PBEsol predicts that orthorhombic Rh$_5$Ge$_3$ in Cmmm has a unit cell volume (Z = 2) of 219.9 Å³.